First-principles data

Boltzmann equation in r2SCAN+rVV10 gives HgCdS2 in I-42d (temperature: 300) a mean lattice thermal conductivity at 300 K by the Boltzmann equation in r2SCAN of 0.68 W/(m K), a lattice thermal conductivity in its worst direction at 300 K by the Boltzmann equation in r2SCAN of 0.66 W/(m K), a ratio of the best direction's lattice thermal conductivity to the worst's at 300 K by the Boltzmann equation in r2SCAN of 1.09, a mean width of the phonons, as a share of their frequency, in r2SCAN with dispersion forces at 300 K of 5.4 % and a share of the lattice thermal conductivity that is tunnelling between modes at 300 K by the Boltzmann equation in r2SCAN of 20.88 %.
hybrid DFT (HSE06) gives Al1 N1 O1 Zn1 in R3m (temperature: 300, grain: 20) a lattice thermal conductivity in its best direction at 300 K by the Boltzmann equation in HSE06 of 55.07 W/(m K), a mean lattice thermal conductivity with one isotope of each element at 300 K by the Boltzmann equation in HSE06 of 56.51 W/(m K), a share of the heat-carrying phonons' scattering that is by four-phonon collisions at 300 K by the Boltzmann equation in HSE06 of 4.7 %, a free path beyond which half of the heat is carried at 300 K by the Boltzmann equation in HSE06 of 95.1 nm, a lattice thermal conductivity along a at 300 K by the Boltzmann equation in HSE06 of 55.07 W/(m K) and a lattice thermal conductivity along b at 300 K by the Boltzmann equation in HSE06 of 55.07 W/(m K).
DFT (r2SCAN) predicts that Ti2SiC MAX phase has a density of 4.39 g/cm³, an energy above competing phases of 34 meV/atom, a cohesive energy of 6.27 eV/atom and a states at Fermi level of 0.36 per eV per atom.
DFT (r2SCAN) gives molybdenum chromium silicide (MoCr2Si6) in C222 a shear modulus of 168 GPa, a Young's modulus of 399 GPa, a Poisson ratio of 0.19, a density of 5.56 g/cm³, a hydrostatic bulk modulus of 215 GPa and a universal anisotropy index of 0.03.
r2SCAN+rVV10 predicts that indium aluminum chromium telluride (In2AlCrTe6) in C2/c has an electrons per atom (filled shells, In 5s) of 1.1, a band centre from the valence band top (filled shells, In 5s) of -6.38 eV, an electrons per atom (filled shells, In 5p) of 1.7, an electrons per atom (filled shells, Al 3p) of 2.0, an electrons per atom (filled shells, Cr 3d) of 4.8 and a band centre from the valence band top (filled shells, Cr 3d) of -2.42 eV.
r2SCAN+U gives Mo2O3 in Ia-3 a volume of 12.4 Å³ per atom.
r2SCAN+rVV10 gives potassium cadmium trichloride (KCdCl3) in Pnma a theoretical least direct gap of 4.44 eV.
r2SCAN+rVV10 gives CaLa2CoBi in P4/mmm a volume of 28.6 Å³ per atom.